Simulation summary

HSE06 gives orthorhombic In3AlP3Sb (Pmm2) (biaxially strained by +3% in the (100) plane) a longest In–neighbour distance in the first coordination sphere of 2.830 Å and a strain perpendicular to the (100) plane of -1.718 %.
r²SCAN predicts that orthorhombic Zn4InPbSi2As8 (Amm2) (uniaxial [010] strain of -1%) has a longest In–neighbour distance in the first coordination sphere of 2.634 Å and an average lateral strain of 0.371 %.